DFT results

## triclinic CrPS4 in P-1
r2SCAN+rVV10 shifted to the HSE06 gap results
calculated onset above band gap: 0.30 eV
onset of direct absorption at 10 per μm: 3.05 eV
direct absorption at 589 nm: 0.00 per μm
efficiency of an ideal solar cell 0.5 μm thick by direct absorption: 8.5 %